CaP2Pb (space group I-42d) was studied in HSE06, where its volume of the unit cell (Z = 4) equals 474.6 Å³.